Simulation summary

| Compound | Symmetry | Method | Result |
|---|---|---|---|
| RhGe2Te2Se2 | C2/m | r²SCAN+rVV10 | elastic constant (C46) -6.7 GPa |
| Ca6Te5 | C2/m, no. 12 | r²SCAN+rVV10 | elastic constant (C46) 6.3 GPa |
| C8H8NO9Pr | P-1, no. 2 | r²SCAN+rVV10 | elastic constant (C45) -0.8 GPa; elastic constant (C46) 3.2 GPa; elastic constant (C56) 2.6 GPa |
| Fe2SeS | P4mm, no. 99 | r²SCAN+rVV10 and HSE06 | elastic constant (C11) 80.4 GPa; elastic constant (C12) 36.1 GPa; elastic constant (C13) 15.0 GPa; elastic constant (C33) 29.0 GPa; elastic constant (C44) 13.5 GPa; elastic constant (C66) 49.9 GPa |
| C40H24N2Ni2O10 | P-1, no. 2 | r²SCAN+rVV10 | elastic constant (C45) -5.8 GPa; elastic constant (C46) -0.2 GPa; elastic constant (C56) 2.8 GPa |
| DyNi4P2 | P42/mnm, no. 136 | r²SCAN | elastic constant (C11) 265 GPa; elastic constant (C12) 132 GPa; elastic constant (C13) 144 GPa; elastic constant (C33) 292 GPa; elastic constant (C44) 102 GPa; elastic constant (C66) 95.8 GPa |
| SrRh5As2 | Immm, no. 71 | r²SCAN | elastic constant (C11) 212 GPa; elastic constant (C12) 109 GPa; elastic constant (C13) 112 GPa; elastic constant (C22) 300 GPa; elastic constant (C23) 118 GPa; elastic constant (C33) 213 GPa |
| Zr3Ni2Si4 | C2/m, no. 12 | r²SCAN | elastic constant (C46) -5.9 GPa |
| C5H6N2O4 | C2/c, no. 15 | r²SCAN+rVV10 | elastic constant (C46) -2.5 GPa |
| CsYMo2O8 | P2/c, no. 13 | r²SCAN | elastic constant (C11) 50.0 GPa; elastic constant (C12) 30.1 GPa; elastic constant (C13) 18.3 GPa; elastic constant (C22) 110 GPa; elastic constant (C23) 28.1 GPa; elastic constant (C33) 63.2 GPa |
| VW6Mo | Cmmm, no. 65 | r²SCAN | elastic constant (C11) 522 GPa; elastic constant (C12) 190 GPa; elastic constant (C13) 190 GPa; elastic constant (C22) 485 GPa; elastic constant (C23) 223 GPa; elastic constant (C33) 484 GPa |
| Sc2Fe3Ga4 | Fmmm | r²SCAN | elastic constant (C11) 181 GPa; elastic constant (C12) 87.1 GPa; elastic constant (C13) 31.3 GPa; elastic constant (C22) 183 GPa; elastic constant (C23) 52.4 GPa; elastic constant (C33) 244 GPa |
| Ru2SiB2 | I4/mmm, no. 139 | r²SCAN | elastic constant (C11) 531 GPa; elastic constant (C12) 150 GPa; elastic constant (C13) 173 GPa; elastic constant (C33) 674 GPa; elastic constant (C44) 188 GPa; elastic constant (C66) 114 GPa |
| Zr4Rh3Ir | I4/mmm, no. 139 | r²SCAN | elastic constant (C11) 225 GPa; elastic constant (C12) 137 GPa; elastic constant (C13) 157 GPa; elastic constant (C33) 193 GPa; elastic constant (C44) 41.8 GPa; elastic constant (C66) 13.3 GPa |
| Y5Ga2 | C2/c, no. 15 | r²SCAN | elastic constant (C46) 6.0 GPa |
| C12H10B2N2O2 | P21/c | r²SCAN+rVV10 | elastic constant (C11) 17.4 GPa; elastic constant (C12) 11.3 GPa; elastic constant (C13) 11.5 GPa; elastic constant (C22) 26.0 GPa; elastic constant (C23) 15.8 GPa; elastic constant (C33) 24.8 GPa |